Computed values

| Compound | Symmetry | Functional | Result |
|---|---|---|---|
| SnHfO4 | P-3m1 | DFT (PBEsol) | conventional cell volume 352.3 Å³; number of atoms in the cell 12; volume per atom 29.36 Å³ |
| AlCd2AgSe4 | Cm | PET-OMat-S (machine-learned potential) | unit cell volume 442.9 Å³; number of formula units Z 2 |
| Ge2SbGaTe5 | P3m1 | rev-vdW-DF2 | cell volume (9 atoms) 255.6 Å³; volume per atom 28.40 Å³ |
| Mo6AgC | Cm | r2SCAN meta-GGA | unit cell volume 2352 Å³; number of atoms in the cell 160 |
| Pd6Pt2AsP | Cm | r2SCAN meta-GGA | cell volume V 312.2 Å³; number of atoms in the cell 20 |
| Pb2Y2O7 | Fd-3m | SevenNet-0 (machine-learned potential) | unit cell volume (88 atoms) 1263 Å³ |
| olivine-type beryllium aluminate | - | B3LYP | conventional cell volume 230.7 Å³; number of formula units Z 4 |
| rock-salt ScN | Fm-3m | r2SCAN meta-GGA | volume of the unit cell (8 atoms) 91.78 Å³; volume per atom 11.47 Å³ |
| Al3Cu2PtSc3 | P-62m | DFT (PBEsol) | unit cell volume (9 atoms) 150.5 Å³; volume per atom 16.73 Å³ |
| AlSc3N | Pm-3m | DFT (PBE) | conventional cell volume 86.33 Å³; number of formula units Z 1 |
| InNi2CuSb | P3m1 | PET-OMat-S (machine-learned potential) | unit cell volume 81.13 Å³; number of atoms in the cell 5; volume per atom 16.23 Å³ |
| SrAl2O4 | Ama2 | rigid-ion Morse (force field) | cell volume (28 atoms) 379.1 Å³; volume per atom 13.54 Å³ |
| Rh3Nb2Ta | P4/mmm | DFT (PBEsol) | unit cell volume 92.10 Å³; number of atoms in the cell 6; volume per atom 15.35 Å³ |
| Au6Rb2Se3S | Cm | DFT (PBEsol) | unit cell volume 666.5 Å³; number of formula units Z 2; volume per atom 27.77 Å³ |
| NiCa2Si3 | Fmmm | DFT (PBEsol) | unit cell volume (48 atoms) 929.3 Å³ |
| Al3Ga3Ti2 | Pmmm | r2SCAN meta-GGA | unit cell volume 122.3 Å³; number of formula units Z 1 |
| HSiBO3 | R3 | r2SCAN meta-GGA | unit cell volume (hexagonal axes) 1520 Å³; number of atoms in the cell 54 |
| B2 MgSc | Pm-3m | r2SCAN meta-GGA | unit-cell volume (2 atoms) 46.70 Å³; volume per atom 23.35 Å³ |
| Re2BaP2 | I4/mmm | r2SCAN meta-GGA | conventional cell volume 204.5 Å³; number of atoms in the cell 10 |
| L21 Ni2MnGe | - | DFT (PBE) | unit cell volume 196.1 Å³; number of atoms in the cell 16; volume per atom 12.26 Å³ |
| TlMgI3 | P21/m | rVV10 | volume of the conventional unit cell (10 atoms) 374.6 Å³ |
| ZnMgS2 | I-42d | r2SCAN meta-GGA | cell volume V 337.6 Å³; number of atoms in the cell 16; volume per atom 21.10 Å³ |
| Os2NaP2 | I4/mmm | r2SCAN+rVV10 | cell volume 154.3 Å³; number of atoms in the cell 10 |
| Co2Fe2La | I4/mmm | DFT (PBE) | volume of the unit cell 161.1 Å³; number of formula units Z 2 |